Task: estimate the r2SCAN+rVV10 result for orthorhombic SrYCuTe3 (Pnma).
Answer: distance to the convex hull 0.0 meV/atom, cohesive energy 4.41 eV per atom, density ρ 5.86 g/cc and ΔEf with SOC -1.409 eV per atom

Task: estimate the DFT-r2SCAN result for cubic Hf4N (P-43m) (no spin).
Answer: ΔEf -0.43 eV per atom

Q: What does DFT-r2SCAN give for a tetragonal CaPt2O4(100) slab (P42/mmc) (a half-occupied layer of Ca termination above PtO4)?
A: The surface formation energy is 0.61 J m⁻².

Q: What does DD-RSH-CAM give for manganese at the yttrium position in rhombohedral YOF (R-3m)?
A: The double donor level (+1/+2) above Ev is 1.46 eV, the double donor level (+1/+2) below Ec is 7.08 eV, the donor level (0/+1) above Ev is 1.96 eV, the donor level (0/+1) below Ec is 6.58 eV, the acceptor level (-1/0) above Ev is 2.98 eV and the acceptor level (-1/0) below Ec is 5.56 eV.

Q: What does DFT-r2SCAN give for hexagonal Gd2Tl (P63/mmc)?
A: The d ln μ/d ln V of the magnetic moment μ is 0.07 and the bulk modulus is 53.3 GPa.

Task: estimate the DFT-HSE06 result for monoclinic PdCu2F5 (C2/m).
Answer: calculated band-gap energy 0.00 eV

Task: estimate the r2SCAN+rVV10 result for Nd(NH2SO3)3·2H2O (P-1).
Answer: nearest-neighbour bond length d(H–O) 0.97 Å, nearest-neighbour bond length d(N–H) 1.02 Å, nearest-neighbour bond length d(S–O) 1.45 Å and nearest-neighbour bond length d(Nd–O) 2.40 Å

Task: estimate the r2SCAN+rVV10 result for hexagonal ZnBi (P63/mmc).
Answer: R(450 nm) 78 %, R(550 nm) 69 %, R(633 nm) 68 % and R(650 nm) 69 %